DFT results

We ran r²SCAN+rVV10 on Sc4PI5 [C2/m, No. 12] and found that its energy of formation is -1.4 eV per atom. When CaAuZn2Ge [I4mm] is calculated with rMS-RPBEl, the energy of formation is -0.5 eV per atom. We ran r²SCAN+rVV10 on Co4Zn3Sn [I4/mmm, No. 139] and found that its energy of formation is 0.1 eV per atom. When Y2AgSn [P4/mmm, No. 123] is calculated with r2SCAN meta-GGA, the energy of formation is -0.6 eV per atom. We ran r2SCAN meta-GGA on Nb5Rh4Ir [P4/mmm, No. 123] and found that its energy of formation is -0.5 eV per atom. When V2OS3 [Pm] is calculated with r²SCAN+rVV10, the energy of formation is -1.4 eV per atom. We ran r²SCAN+rVV10 on Tl3ScSb2Te6 [C2/m, No. 12] and found that its energy of formation is -0.5 eV per atom. We ran r2SCAN meta-GGA on MgHf2Cu6 [P6/mmm, No. 191] and found that its energy of formation is -0.1 eV per atom.